DFT results

## Tl2MoO4 (Pna21)
r2SCAN+rVV10 results
unit cell volume (28 atoms): 530.6 Å³

## C₃Nb₂Ta (I4/mmm, no. 139)
PET-OMat-S (machine-learned potential) results
unit cell volume: 136.4 Å³
number of atoms in the cell: 12

## AlLiS₂ (I4̄2d, no. 122)
r²SCAN results
volume of the conventional unit cell: 316.8 Å³
number of atoms in the cell: 16

## GaTaO4 (I41md)
HSE06 results
unit cell volume: 260.1 Å³
number of atoms in the cell: 24

## N₅Y₄Zr (I4/m, no. 87)
PET-OMAD-S (machine-learned potential) results
conventional cell volume (20 atoms): 272.5 Å³

## C₂CdSiZr₄ (P6̄m2, no. 187)
r²SCAN results
cell volume: 138.4 Å³
number of formula units Z: 1
volume per atom: 17.30 Å³

## Ta₃Te₈W (P6̄m2, no. 187)
r2SCAN+rVV10 results
unit-cell volume (12 atoms): 326.4 Å³

## LiMgPtSb (F4̄3m, no. 216)
PBE results
unit cell volume: 279.5 Å³
number of atoms in the cell: 16

## AgMg₂Tl (Cmcm, no. 63)
r²SCAN results
cell volume V (Z = 4): 345.9 Å³

## AmBa₂S₆ (P4₂/nmc, no. 137)
r2SCAN+rVV10 results
cell volume V: 464.6 Å³
number of atoms in the cell: 18

## TiAl3-type Pt₃V
r2SCAN+D3(BJ) results
unit cell volume: 116.1 Å³
number of atoms in the cell: 8

## chalcopyrite CuInS₂ (I4̄2d, no. 122)
r²SCAN results
volume of the unit cell: 339.4 Å³
number of formula units Z: 4